First-principles data

orthorhombic Cr₂VHfN₂ (Amm2) by DFT (PBEsol) → unit cell volume 132.4 Å³, number of formula units Z 2
orthorhombic calcium magnesium silicide (Pnma) by r2SCAN meta-GGA → volume of the conventional unit cell (12 atoms) 273.6 Å³
zinc-blende SiGe by DFT-LDA → unit cell volume 166.0 Å³, number of formula units Z 4
YNi2GeSb (I4mm) by vdW-DF3-opt1 → volume of the conventional unit cell 173.8 Å³, number of formula units Z 2
rhombohedral Al₃NiO₆ (R3) by r2SCAN meta-GGA → unit cell volume (hexagonal axes) 259.8 Å³, number of formula units Z 3, volume per atom 8.660 Å³
tetragonal Ca₂Sb (P4/nmm) by r2SCAN meta-GGA → unit cell volume 188.2 Å³, number of formula units Z 2
hexagonal Fe₃ReB₂ (P6/mmm) by DFT (PBE) → unit cell volume 57.72 Å³, number of atoms in the cell 6
trigonal GaLaN₂ (P3₁21) by MACE-MPA-0 (machine-learned potential) → conventional cell volume 185.4 Å³, number of formula units Z 3, volume per atom 15.45 Å³
orthorhombic Zr₃MgO (Cmcm) by r²SCAN+rVV10 → unit cell volume 367.2 Å³, number of formula units Z 4
LaBiRuO5 (P21/c) by r²SCAN+rVV10 → conventional cell volume (Z = 4) 414.7 Å³
rhombohedral WCd₂GeO₆ (R3) by PET-OMat-S (machine-learned potential) → volume of the conventional unit cell (hexagonal axes) 425.2 Å³, number of formula units Z 3, volume per atom 14.17 Å³
CdHgZn6Te3Se5 (Cm) by r2SCAN meta-GGA → volume of the conventional unit cell 845.4 Å³, number of formula units Z 2, volume per atom 26.42 Å³
triclinic Pd₂SiGeS₈ (P-1) by rVV10 → unit cell volume 233.4 Å³, number of formula units Z 1
tetragonal CuHfZr (I4mm) by PET-OMat-S (machine-learned potential) → volume of the conventional unit cell (6 atoms) 114.5 Å³, volume per atom 19.08 Å³
cubic GaZnCoCu (F-43m) by AM05 → cell volume 191.2 Å³, number of formula units Z 4
rhombohedral Al₇Nb₂Ta₄ (R3m) by r2SCAN meta-GGA → unit cell volume (hexagonal axes, 39 atoms) 629.5 Å³